Calculated properties

crystal & symmetry & method & remark & result \\
\hline
BaYSe$_{2}$F & P4/mmm & GGA-PBEsol & - & unit cell volume 131.8 Å³; number of atoms in the cell 5 \\
NiSO4 & Cmcm & LAK & - & volume of the unit cell (Z = 4) 261.4 Å³ \\
BaCuIn & P$\bar{6}$m2 & GGA-PBEsol & - & volume of the unit cell 85.49 Å³; number of atoms in the cell 3 \\
VN$_{4}$ & P$\bar{1}$ & HSE & not the ground state; doubtful & cell volume V (5 atoms) 44.55 Å³; volume per atom 8.910 Å³ \\
Nb$_{2}$Se$_{3}$SBr$_{4}$ & Cm & PBE+D3(BJ) & - & volume of the unit cell 494.7 Å³; number of atoms in the cell 20 \\
Sr$_{2}$ZnPtO$_{6}$ & R$\bar{3}$ & r²SCAN & - & volume of the conventional unit cell (hexagonal axes, 30 atoms) 372.3 Å³; volume per atom 12.41 Å³ \\
ZnSnSb$_{2}$ & P3m1 & r2SCAN+rVV10 & - & conventional cell volume (Z = 1) 112.9 Å³ \\
LaCo$_{2}$Al$_{9}$ & P6/mmm & r²SCAN & - & unit cell volume 204.6 Å³; number of formula units Z 1 \\
Cd3SSeTe & Cc & HSE & - & volume of the conventional unit cell (Z = 4) 712.2 Å³; volume per atom 29.68 Å³ \\
In$_{2}$SeS & P$\bar{3}$m1 & MACE-MPA-0+D3(BJ) (machine-learned potential) & - & cell volume V 230.4 Å³; number of formula units Z 2 \\
AlLa & Pm$\bar{3}$m & r²SCAN & - & unit cell volume 55.38 Å³; number of formula units Z 1 \\
HfZrN$_{2}$ & P4/mmm & GGA-PBEsol & - & unit cell volume 46.40 Å³; number of atoms in the cell 4 \\
BaZrTeO$_{6}$ & P$\bar{3}$1c & r²SCAN & - & unit-cell volume (18 atoms) 290.9 Å³; volume per atom 16.16 Å³ \\
Kr & P6$_{3}$/mmc & rVV10 & - & cell volume V 84.36 Å³; number of atoms in the cell 2 \\
BaMnSn$_{2}$ & I4/mmm & GGA-PBEsol & - & unit-cell volume 468.5 Å³; number of formula units Z 4 \\
β′-TiCu$_{4}$ & - & GGA-PBEsol & - & unit cell volume 121.4 Å³; number of formula units Z 2; volume per atom 12.14 Å³ \\
Fe$_{3}$PtNi$_{8}$ & Pmmm & EAM (force field) & - & unit-cell volume (Z = 1) 134.8 Å³ \\
Br & C2/m & HSE06+D3(BJ) & - & volume of the unit cell (4 atoms) 135.2 Å³; volume per atom 33.81 Å³ \\
TiTa$_{2}$W$_{3}$ & P2/m & GGA-PBE & - & unit cell volume 100.4 Å³; number of formula units Z 1 \\
Si3GeSn2 & I-4m2 & PET-OMat-S (machine-learned potential) & - & unit-cell volume (12 atoms) 310.5 Å³; volume per atom 25.88 Å³ \\
Ga3Al2Bi2Sb3 & C2 & r²SCAN & - & volume of the unit cell 604.7 Å³; number of atoms in the cell 20 \\
rock salt LaS & - & GGA-PBEsol & - & unit-cell volume 195.5 Å³; number of atoms in the cell 8 \\
KCd$_{11}$(CN$_{2}$)$_{12}$ & C2/m & B3LYP & - & cell volume V 1349 Å³; number of formula units Z 2 \\
NaBO$_{2}$ & R$\bar{3}$c & revPBE+D3 & - & volume of the unit cell (hexagonal axes) 785.5 Å³; number of atoms in the cell 72 \\